We ran r2SCAN + SOC on n-type conduction in SnO (Pmn2<sub>1</sub>) and found that its thermopower at 300 K for a doping level of 1e+18 cm⁻³ is -386 μV K⁻¹, its thermopower at 300 K for a doping level of 1e+19 cm⁻³ is -198 μV K⁻¹, its thermopower at 300 K for a doping level of 1e+20 cm⁻³ is -78 μV K⁻¹ and its thermopower at 300 K for a doping level of 1e+21 cm⁻³ is -40 μV K⁻¹.

When Ti<sub>3</sub>SnCN (P-3m1) is calculated with r²SCAN, the abs. cross section per particle volume (small sphere in water, 400–700 nm) is 16 μm²/μm³ and the abs. cross section per particle volume (small sphere in water, 700–1350 nm) is 5.3 μm²/μm³.

We ran r2SCAN+rVV10 on P21/c SrNb2O6(010) on P4/nmm BiOF(001) and found that its ideal work of separation (W<sub>sep</sub>) is 0.97 J/m2, its minimum distance across the interface d<sub>min</sub> is 2.19 Å and its interfacial dipole shift is 0.27 eV.

We ran r²SCAN on V2Mn3Al3 (Immm) and found that its formation enthalpy is -0.3 eV atom⁻¹.

When TlSbP<sub>2</sub>S<sub>6</sub> (P2<sub>1</sub>) is calculated with r2SCAN+rVV10 and r2SCAN (remark: signs depend on the cell's orientation), the piezoelectric coefficient e34 is 0.08 C m⁻² and the piezoelectric coefficient e36 is -0.04 C m⁻².

We ran r2SCAN, from the optical spectrum on Cs<sub>2</sub>Co<sub>3</sub>NbS<sub>4</sub> (C222) (wavelength: 633, thickness: 10) and found that its conduction-electron plasma energy is 1.42 eV.

We ran r2SCAN+rVV10 on C13H11Cl2N3O3 (P21) and found that its m<sub>e</sub>* (DOS) is 8.4 m₀, its N<sub>c</sub> at 300 K is 6.1e+20 cm⁻³, its energy of the next conduction band above the lowest one is 0.00 eV, its effective mass of holes is 5.5 m₀, its DOS effective mass m*<sub>DOS</sub> (holes) is 7.8 m₀ and its N<sub>V</sub> (300 K) is 5.5e+20 cm⁻³.

We ran r²SCAN on Fe<sub>2</sub>Ni<sub>7</sub> (P-62m) (under biaxial strain of +2.4% in the (10-10) plane) and found that its density of states within about 0.2 eV of the Fermi energy is 0.850 states/eV per atom, its degree of spin polarisation around E<sub>F</sub> is -66.65 %, its largest atomic spin magnetic moment is 3.014 μB, its strain energy E<sub>s</sub> is 12.58 meV atom⁻¹ and its average in-plane stress (tensile positive) is 7.368 GPa.

We ran r²SCAN on ZrTa<sub>2</sub>Mo (Immm) and found that its mean atomic volume is 18 Å3/atom.

We ran r2SCAN+rVV10 on the Cr (110)/orthorhombic perovskite-type NaTaO<sub>3</sub> (001) interface and found that its equilibrium interface separation d<sub>eq</sub> is 1.28 Å.

We ran r2SCAN+rVV10 on Ge<sub>2</sub>Sb<sub>2</sub>Te<sub>5</sub> (0001) with a SrGa<sub>4</sub> (101) overlayer and found that its minimum distance across the interface d<sub>min</sub> is 2.69 Å and its interfacial dipole shift is -2.14 eV.

We ran GAM on ruthenium incorporated on the indium sublattice (next to 4 P) in In<sub>3</sub>Al<sub>3</sub>P<sub>5</sub>Sb (Pm) (1 in every 6 substituted) (remark: doubtful: the moment doesn't fit the electron count, so bands are partly filled on this k-mesh) and found that its total spin magnetic moment of the cell is 1.222 μB and its largest atomic spin magnetic moment is 0.674 μB.